## cubic double perovskite Ba2FeMoO6
MS2 results
total spin moment: 0.05 μB/formula unit

## Na2FeO3 (space group P-3m1)
r2SCAN+U results
total spin moment: 5.85 μB/formula unit

## Ba2CuF6 (space group Cmce)
r2SCAN+U results
remark: the magnetic order is undecided
total spin moment: 1.00 μB/formula unit

## Cu12Sb4S13 (space group I-43m)
PBE0 results
total spin moment: 2.00 μB/formula unit

## In2Ti5O12 (space group C2/m)
revTPSS results
total spin moment: 0.00 μB/formula unit

## CuMnP2S6 (space group C2)
r2SCAN+rVV10 results
total spin moment: 0.00 μB/formula unit

## Ba24Sn7SiO40 (space group I-4m2)
HSE06 results
total spin moment: 0.00 μB/formula unit

## Cu2Fe2Te3S (space group C2)
HSE06 results
remark: not the ground state
total spin moment: 6.02 μB/formula unit